Ag2AuSn (space group Pmm2); RPBE; volume of the unit cell 164.4 Å³; number of atoms in the cell 8; volume per atom 20.55 Å³
YHfNi4Ga2 (space group P-6m2); SOGGA; volume of the unit cell 117.7 Å³; number of atoms in the cell 8
SnPbSe2 (space group P4/mmm); PET-OMAD-S (machine-learned potential); volume of the unit cell (Z = 1) 109.7 Å³
NaNi3O5 (space group P2_1/m); r2SCAN+U; volume of the unit cell (18 atoms) 171.5 Å³
rock-salt calcium telluride; PBEsol; volume of the unit cell 249.1 Å³; number of formula units Z 4
ThCoAlH2 (space group P6_3/mmc); r²SCAN; volume of the unit cell (10 atoms) 128.3 Å³
Sc5Ag4Si (space group P4/mmm); HSE06; volume of the unit cell (10 atoms) 197.5 Å³
ordered AlP0.25As0.5Sb0.25 (space group P3m1); PBEsol; volume of the unit cell (8 atoms) 190.1 Å³
TiTaTe4 (space group P-3m1); r2SCAN+rVV10; volume of the unit cell 164.0 Å³; number of atoms in the cell 6
Cr2Ir2Co2GaSi (space group P-4m2); r²SCAN; volume of the unit cell (Z = 1) 100.8 Å³
SrRhF7 (space group P2_1); r²SCAN; volume of the unit cell (Z = 2) 274.9 Å³
Hg4S3Se (space group P3m1); PBEsol; volume of the unit cell 209.7 Å³; number of formula units Z 1
Fe2MnPtNi4 (space group Pmm2); PBEsol (remark: not the ground state); volume of the unit cell 92.38 Å³; number of formula units Z 1
AgCu (space group P4/mmm); PBEsol; volume of the unit cell (2 atoms) 28.11 Å³; volume per atom 14.06 Å³
Hf3TaAl2C2 (space group P3m1); PBEsol; volume of the unit cell (8 atoms) 125.0 Å³; volume per atom 15.63 Å³
CeRhPbH2 (space group P63/mmc); r²SCAN; volume of the unit cell 157.4 Å³; number of formula units Z 2
Hg3Se2Te (space group P3m1); PBEsol; volume of the unit cell 185.1 Å³; number of atoms in the cell 6
LiSr2ReN4 (space group P2_1/m); r²SCAN; volume of the unit cell (16 atoms) 238.2 Å³
ordered Zn0.5Cd0.5S0.25Se0.25Te0.5 (space group Amm2); PBEsol; volume of the unit cell (16 atoms) 433.2 Å³
SrMnAs (space group P4/nmm); BEEF-vdW (remark: not the ground state); volume of the unit cell (Z = 2) 146.0 Å³; volume per atom 24.33 Å³
chalcopyrite cadmium germanium phosphide (space group I-42d); r2SCAN+rVV10; volume of the unit cell (Z = 4) 355.4 Å³
CoCu (space group Pm-3m); optB88-vdW; volume of the unit cell 22.75 Å³; number of formula units Z 1
BaAl2O4 (space group P6322); r²SCAN; volume of the unit cell 208.6 Å³; number of formula units Z 2; volume per atom 14.90 Å³
Zn2GeO4 (zinc germanate) (space group I-42d); PBEsol; volume of the unit cell (Z = 4) 338.0 Å³
SrCuYSe3 (space group P2_1/m); PET-OMAD-S+D3(BJ) (machine-learned potential); volume of the unit cell 279.7 Å³; number of atoms in the cell 12
Sn4Si3C (space group Pm); revTPSS; volume of the unit cell 171.7 Å³; number of atoms in the cell 8
Zr2S (space group P6_3/mmc); PET-OMAD-S (machine-learned potential); volume of the unit cell 118.2 Å³; number of atoms in the cell 6
Ca2RhZn (space group P2_1/m); r²SCAN; volume of the unit cell 191.4 Å³; number of atoms in the cell 8
Y5ScP2As3Sb (space group Cm); HSE06; volume of the unit cell (24 atoms) 579.5 Å³
YScB4 (space group Pmmm); r²SCAN; volume of the unit cell 66.95 Å³; number of atoms in the cell 6
LuMoO4Cl (space group P-1); PBEsol; volume of the unit cell 231.9 Å³; number of atoms in the cell 14; volume per atom 16.56 Å³
TaNbO5 (space group P2/m); revPBE; volume of the unit cell (Z = 2) 257.4 Å³